DFT results

CrAlCdS₄ (Imma, No. 74) by r²SCAN+rVV10 -> unit-cell volume (28 atoms) 539.1 Å³
CoPtCuAl3 (P4mm) by PET-OMat-S (machine-learned potential) -> unit-cell volume 79.34 Å³, number of formula units Z 1, volume per atom 13.22 Å³